Calculated properties

We ran DFT (r2SCAN) on CaCs$_{2}$P$_{2}$O$_{6}$ (R$\bar{3}$m, rhombohedral) and found that its cell volume V (hexagonal axes) is 541.5 Å³ and its number of formula units Z is 3. We ran PET-OMAD-S (machine-learned potential) on In$_{5}$CuSe$_{8}$ (P$\bar{4}$2m, tetragonal) and found that its cell volume V (14 atoms) is 380.6 Å³. We ran DFT (PBEsol) on Fr2K3I2Br3 (C2/m) and found that its cell volume V is 889.6 Å³ and its number of formula units Z is 2. When Co$_{3}$LaSr$_{2}$O$_{8}$ (Pbcm, orthorhombic) is calculated with r2SCAN+U, the cell volume V is 698.3 Å³ and the number of formula units Z is 4. We ran PBE+D3(BJ) on WS2 (P63/mmc) and found that its cell volume V is 104.4 Å³ and its number of formula units Z is 2. When Pt3Tl2Pb (P6/mmm) is calculated with DFT (PBE), the cell volume V is 138.2 Å³ and the number of formula units Z is 1. We ran MACE-MPA-0 (machine-learned potential) on PbZn (P4/mmm, tetragonal) (remark: doubtful) and found that its cell volume V (Z = 1) is 48.78 Å³. We ran DFT (PBEsol) on Ga2Al2AsSb3 (Pm) and found that its cell volume V (8 atoms) is 217.9 Å³. When Sc2SnN (Immm) is calculated with DFT (r2SCAN), the cell volume V is 159.3 Å³ and the number of atoms in the cell is 8. We ran PBE0 on Zr$_{7}$WP$_{16}$O$_{56}$ (P$\bar{1}$, triclinic) and found that its cell volume V (Z = 1) is 1192 Å³. When UPd2Si2 (I4/mmm) is calculated with DFT-LDA, the cell volume V (Z = 2) is 161.0 Å³. We ran DFT (PBEsol) on Cu$_{2}$PdTi$_{2}$ (P4/nmm, tetragonal) and found that its cell volume V (Z = 2) is 139.1 Å³. When SrIn2O4 (Ama2) is calculated with DFT (PBEsol), the cell volume V is 485.1 Å³, the number of atoms in the cell is 28 and the volume per atom is 17.33 Å³. We ran DFT-LDA on BiSeBr (P21/m) and found that its cell volume V (6 atoms) is 183.3 Å³. We ran DFT (PBEsol) on Ca$_{2}$SiGeO$_{6}$ (Pmc2$_{1}$, orthorhombic) and found that its cell volume V is 256.8 Å³, its number of atoms in the cell is 20 and its volume per atom is 12.84 Å³. When tetragonal NbLaO$_{4}$ is calculated with SevenNet-0 (machine-learned potential), the cell volume V is 348.6 Å³ and the number of atoms in the cell is 24. When In4PN3 (P-43m) is calculated with PET-OMat-S (machine-learned potential), the cell volume V is 147.1 Å³ and the number of atoms in the cell is 8. When Bi$_{2}$Mg$_{2}$Ca (P$\bar{3}$m1, trigonal) is calculated with PBEsol+D3(BJ)-ATM, the cell volume V (5 atoms) is 140.9 Å³. We ran PET-OMat-S (machine-learned potential) on NaRhS2 (R-3m) and found that its cell volume V (hexagonal axes) is 216.0 Å³ and its number of formula units Z is 3. When MnP-type RhAs is calculated with DFT (r2SCAN), the cell volume V is 124.9 Å³ and the number of formula units Z is 4. We ran r2SCAN+rVV10 on C$_{15}$H$_{13}$ClN$_{2}$O$_{2}$S (P$\bar{1}$, triclinic) and found that its cell volume V is 688.2 Å³, its number of atoms in the cell is 68 and its volume per atom is 10.12 Å³. We ran PET-MAD-S 1.6+D3(BJ) (machine-learned potential) on AsSeCl (P3m1, trigonal) and found that its cell volume V (3 atoms) is 71.10 Å³ and its volume per atom is 23.70 Å³. We ran hybrid DFT (HSE06) on rhombohedral perovskite GaLaO$_{3}$ and found that its cell volume V (hexagonal axes) is 352.5 Å³ and its number of atoms in the cell is 30. When Zr3PtCu2Zn3 (P-62m) is calculated with DFT (PBEsol), the cell volume V is 145.1 Å³ and the number of atoms in the cell is 9. We ran DFT (r2SCAN) on SnAu$_{5}$Sr$_{6}$ (Immm, orthorhombic) and found that its cell volume V (Z = 2) is 687.6 Å³. When SrCaTi2O6 (Fm-3m) is calculated with rigid-ion Morse (force field), the cell volume V is 469.7 Å³ and the number of atoms in the cell is 40. When Ga$_{2}$MgGeN$_{4}$ (I$\bar{4}$2m, tetragonal) is calculated with MACE-MPA-0+D3(BJ) (machine-learned potential), the cell volume V is 185.7 Å³ and the number of atoms in the cell is 16. When Mo$_{4}$W$_{2}$TaTi$_{2}$ (C2/m, monoclinic) is calculated with MACE-MPA-0 (machine-learned potential), the cell volume V (18 atoms) is 290.7 Å³ and the volume per atom is 16.15 Å³. When TaGe$_{2}$ (I4/mmm, tetragonal) is calculated with DFT (r2SCAN), the cell volume V (6 atoms) is 96.53 Å³ and the volume per atom is 16.09 Å³. When GeSi$_{3}$ (I$\bar{4}$2d, tetragonal) is calculated with LAK, the cell volume V (16 atoms) is 339.5 Å³. We ran PET-OMAD-S (machine-learned potential) on chalcopyrite GaLiTe$_{2}$ and found that its cell volume V (16 atoms) is 468.8 Å³. We ran DFT (r2SCAN) on Pd$_{2}$La$_{2}$AsPO$_{2}$ (P4mm, tetragonal) and found that its cell volume V (Z = 1) is 146.6 Å³.